r2SCAN meta-GGA gives MgAu6Ge in No. 123 an interband imaginary permittivity ε″ at 0.5 eV of 118, an interband imaginary permittivity ε″ at 0.75 eV of 102, an interband imaginary permittivity ε″ at 1 eV of 47, an interband imaginary permittivity ε″ at 1.25 eV of 29, an interband imaginary permittivity ε″ at 1.5 eV of 20 and an interband imaginary permittivity ε″ at 2 eV of 14.
r2SCAN meta-GGA predicts that Ag3ReCl2F6 in C2/m has a net magnetization of 0.00 μ_B/atom.
r2SCAN meta-GGA predicts that the (101) surface of PuIn in P4/mmm (10.5 Å film) has a calculated energy band gap of 0.00 eV.
r2SCAN meta-GGA gives AgCuAl2Se4 in No. 121 (remark: signs depend on the cell's orientation) a piezoelectric charge constant (d14) of -1.2 pC/N and a piezoelectric charge constant (d36) of -2.4 pC/N.
r2SCAN meta-GGA predicts that Cu3Au-type NbIr3 has a N_4d(EF) of Nb in states/(eV·Nb atom) of 0.16 and a N_5d(EF) of Ir in states/(eV·Ir atom) of 0.32.
PET-MAD-S 1.6 (machine-learned potential) predicts that CsRbLi2Se2 in No. 99 has an elastic modulus C44 of 9.77 GPa, a Voigt-Reuss-Hill Poisson ratio ν_VRH of 0.247, a longitudinal wave speed cL in a polycrystal of 3.124 km/s, an aggregate shear-wave velocity VS of 1.812 km/s and a θD from elastic constants of 197.3 K.
r2SCAN meta-GGA predicts that the Ba2ScOsO6 (111) surface in No. 225 has a surface energy of 1.61 J m⁻².
HSE06 hybrid DFT gives interstitial phosphorus diffusion in hexagonal lanthana (singly negative) a 2D migration barrier in the (0 0 1) plane of 1.18 eV.
r2SCAN meta-GGA predicts that LaRh2Al10 in No. 63 has a width of the hyperbolic frequency range of 0.00 eV and an interband ε2 averaged over 800–2500 nm of 47.
r2SCAN meta-GGA gives LaRuSi in No. 129 a volume-normalised absorption cross-section of a small spherical particle in water over 400–700 nm of 14 μm²/μm³ and a volume-normalised absorption cross-section of a small spherical particle in water over 700–1350 nm of 6.7 μm²/μm³.
r2SCAN meta-GGA gives AgAlSnS4 in Imma an elastic stiffness C44 of 44.8 GPa, an elastic stiffness C55 of 43.5 GPa and an elastic stiffness C66 of 16.3 GPa.
r2SCAN+rVV10 predicts that PtTeS in No. 156 has an elastic stiffness C11 of 188 GPa, an elastic stiffness C12 of 61.9 GPa, an elastic stiffness C13 of 38.9 GPa, an elastic stiffness C33 of 51.1 GPa, an elastic stiffness C44 of 41.0 GPa and an elastic stiffness C14 of -24.7 GPa.
r2SCAN meta-GGA predicts that Sc2MgFeC in No. 123 has a ħω_p of 2.14 eV, a square root of the mean-square Fermi velocity of 3.00 ×10⁵ m/s, a ρλ of 35.4 ×10⁻¹⁶ Ω m², a plasma frequency along the direction where it is lowest of 2.02 eV, a highest plasma frequency ωp in any direction of 2.19 eV and a ρλ product along the best axis of 34.4 ×10⁻¹⁶ Ω m².
r2SCAN+U predicts that LiMoF6 in C2/m has a net magnetization of 0.12 μ_B/atom.
r2SCAN+rVV10 predicts that AgAlBr2Cl2 in No. 1 has an energy above the convex hull of 32 meV atom⁻¹, an E_coh per atom of 3.30 eV per atom and a density ρ of 3.51 g cm⁻³.
PBEsol+D3(BJ) gives AlAsSSe3 in No. 1 (on the lattice of AlPSSe3) a calculated energy band gap of 0.86 eV.
PET-OMAD-S (machine-learned potential) gives In3GaAs4 in No. 115 a mean atomic volume of 26.8 Å3/atom.
r2SCAN meta-GGA predicts that iron diboride (FeB2) in No. 59 has a ħω_p of 2.19 eV, a square root of the mean-square Fermi velocity of 2.81 ×10⁵ m/s, a ρλ of 30.9 ×10⁻¹⁶ Ω m², a plasma frequency along the direction where it is lowest of 1.76 eV, a highest plasma frequency ωp in any direction of 2.61 eV and a ρλ product along the best axis of 22.1 ×10⁻¹⁶ Ω m².
r2SCAN meta-GGA predicts that Sr3VN3 in No. 176 has an energy above the convex hull of 70 meV atom⁻¹, an E_coh per atom of 4.58 eV per atom and a density ρ of 4.28 g cm⁻³.
r2SCAN meta-GGA predicts that Y5Si2As2 in No. 64 has a ħω_p of 2.10 eV, a square root of the mean-square Fermi velocity of 2.37 ×10⁵ m/s, a ρλ of 28.7 ×10⁻¹⁶ Ω m², a plasma frequency along the direction where it is lowest of 1.65 eV, a highest plasma frequency ωp in any direction of 2.33 eV and a ρλ product along the best axis of 24.1 ×10⁻¹⁶ Ω m².
r2SCAN meta-GGA gives TiFe6Ga6 in No. 71 an EFG tensor eigenvalue Vzz for Ti of -2.87 ×10²¹ V/m², an electric field gradient asymmetry η at the titanium nucleus of 0.02, a magnitude of CQ(Ti) of 17.2 MHz and a highest-frequency Ti NQR line of 3.68 MHz.
HSE06 hybrid DFT gives Ba4AuBiI2 in No. 10 a maximum absolute local magnetic moment on Au (atomic-sphere integration) of 0.14 μ_B and a maximum absolute local magnetic moment on Ba (atomic-sphere integration) of 0.11 μ_B.
r2SCAN meta-GGA gives CoSn4 in P4/mmm a number of electrons in occupied 3d states per Co atom of 8.0, a barycentre of the filled part of the Co 3d band referenced to the Fermi energy of -1.73 eV, a number of electrons in occupied 5s states per Sn atom of 1.5, a barycentre of the filled part of the Sn 5s band referenced to the Fermi energy of -7.42 eV, a number of electrons in occupied 5p states per Sn atom of 2.6 and a barycentre of the filled part of the Sn 5p band referenced to the Fermi energy of -3.47 eV.
r2SCAN+rVV10 predicts that titanium dioxide (110) (P4_2/mnm)/tantalum pentoxide (110) (C2/c) has a work of interfacial separation of 0.827 J m⁻², a minimum distance across the interface d_min of 1.76 Å and an interface dipole potential of -0.141 eV.